Q: What does DFT (r2SCAN) give for tetragonal CaYPd in I4mm?
A: The principal component of the electric field gradient at the calcium site is -1.17 ×10²¹ V/m², the asymmetry parameter η of the Ca EFG tensor is 0.00, the Ca quadrupolar coupling magnitude is 1.15 MHz, the highest zero-field quadrupole resonance frequency of the Ca nuclei is 0.247 MHz, the principal component of the electric field gradient at the yttrium site is 2.61 ×10²¹ V/m² and the asymmetry parameter η of the Y EFG tensor is 0.00.

Q: What does r²SCAN + spin-orbit coupling give for trigonal SrIr<sub>2</sub>P<sub>2</sub> in P3<sub>2</sub>21 (remark: The undoped crystal's own electrons and holes change the coefficient by 10 μV/K or more up to 10¹⁸ per cm³ at 300 K, up to 10²⁰ at 600 K and up to 10²⁰ at 900 K, and the second set's often at heavier doping and lower temperature too. Those values, of which some even have their sign reversed, hang on the gap, and on giving electrons and holes the same relaxation time. r2SCAN usually makes a gap too narrow. HSE06 gives these bands a gap of 0.51 eV)?
A: The intrinsic Seebeck coefficient at 300 K with DOS scattering is -83 μV/K, the intrinsic Seebeck coefficient at 600 K with DOS scattering is -52 μV/K and the intrinsic Seebeck coefficient at 900 K with DOS scattering is -53 μV/K.

Task: estimate the SevenNet-l3i5 (machine-learned potential) result for cotunnite-type SnCl<sub>2</sub> in Pnma (initial space group P21/c) (remark: doubtful: it includes the strain energy of another functional's geometry).
Answer: total energy with respect to the Pnma structure 0.08 meV atom⁻¹

Q: What does r²SCAN+rVV10 give for monoclinic Na<sub>3</sub>Pu<sub>2</sub>SbTe<sub>6</sub> in C2/m?
A: The principal component of the electric field gradient at the antimony site is -3.95 ×10²¹ V/m², the asymmetry parameter η of the Sb EFG tensor is 0.07, the Sb quadrupolar coupling magnitude is 51.9 MHz and the highest zero-field quadrupole resonance frequency of the Sb nuclei is 15.6 MHz.

Task: estimate the DFT (r2SCAN) result for monoclinic Os<sub>5</sub>As<sub>4</sub>S<sub>6</sub> in P2<sub>1</sub>/c.
Answer: modulus of rigidity (G) 123 GPa and tensile modulus 300 GPa

Q: What does SCAN give for a neutral Ar interstitial in RbNaPtF6 in P312 (27-atom cell, from the pure elements) (remark: doubtful: it includes the strain energy of another functional's geometry)?
A: The defect formation enthalpy ΔH<sub>f</sub> is 0.41 eV.

Task: estimate the r²SCAN with HSE06 band edges result for Cl substituting for O in orthorhombic PbB<sub>4</sub>O<sub>7</sub> in Pmn2<sub>1</sub> (Wyckoff position 2a (0, 0.76, 0.39)) (remark: further charges may be stable).
Answer: emission FWHM at 300 K for hole capture in charge state 0 0.70 eV

Task: estimate the DFT (r2SCAN) result for monoclinic InGa<sub>2</sub>SnS<sub>6</sub> in C2/c.
Answer: principal component of the electric field gradient at the indium site -8.58 ×10²¹ V/m², asymmetry parameter η of the In EFG tensor 0.23, In quadrupolar coupling magnitude 160 MHz, highest zero-field quadrupole resonance frequency of the In nuclei 26.6 MHz, principal component of the electric field gradient at the gallium site -1.88 ×10²¹ V/m² and asymmetry parameter η of the Ga EFG tensor 0.98